BaCa6O(PO4)4 in R-3m by r²SCAN -> magnitude of C_Q(Ca) 2.52 MHz, highest nuclear quadrupole resonance frequency of calcium 0.513 MHz
SrZnSb2 in P4/nmm by r2SCAN+rVV10 -> magnitude of C_Q(Zn) 3.97 MHz, highest nuclear quadrupole resonance frequency of zinc 1.19 MHz
C10H18CaCl2N2O4 in P21/c by r2SCAN+rVV10 -> magnitude of C_Q(N) 1.06 MHz, highest nuclear quadrupole resonance frequency of nitrogen 1.04 MHz, Cl-site V_zz -1.78 ×10²¹ V/m², asymmetry parameter of the electric field gradient at Cl 0.73, magnitude of C_Q(Cl) 3.51 MHz, highest nuclear quadrupole resonance frequency of chlorine 1.90 MHz
TaMoC in C2/m by r²SCAN -> magnitude of C_Q(Mo) 1.82 MHz, highest nuclear quadrupole resonance frequency of molybdenum 0.524 MHz, C-site V_zz -0.21 ×10²¹ V/m², asymmetry parameter of the electric field gradient at C 0.66
Na2LiAlH6 in R-3 by r²SCAN -> magnitude of C_Q(Li) 0.0094 MHz, highest nuclear quadrupole resonance frequency of lithium 0.0047 MHz, Al-site V_zz -0.008 ×10²¹ V/m², asymmetry parameter of the electric field gradient at Al 0.00, magnitude of C_Q(Al) 0.029 MHz, highest nuclear quadrupole resonance frequency of aluminum 0.009 MHz
Péligot's salt (potassium trioxochlorochromate) by r²SCAN -> magnitude of C_Q(Cr) 20.5 MHz, highest nuclear quadrupole resonance frequency of chromium 10.3 MHz, Cl-site V_zz 15.6 ×10²¹ V/m², asymmetry parameter of the electric field gradient at Cl 0.09, magnitude of C_Q(Cl) 30.7 MHz, highest nuclear quadrupole resonance frequency of chlorine 15.4 MHz
Ru2GaP in P4/mmm by r²SCAN -> magnitude of C_Q(Ga) 3.30 MHz, highest nuclear quadrupole resonance frequency of gallium 1.65 MHz, P-site V_zz 0.12 ×10²¹ V/m², asymmetry parameter of the electric field gradient at P 0.00
Li3Ni3IO8 in R-3m by r2SCAN+U -> magnitude of C_Q(Ni) 44.0 MHz, highest nuclear quadrupole resonance frequency of nickel 22.0 MHz, I-site V_zz 2.27 ×10²¹ V/m², asymmetry parameter of the electric field gradient at I 0.00, magnitude of C_Q(I) 37.8 MHz, highest nuclear quadrupole resonance frequency of iodine 11.3 MHz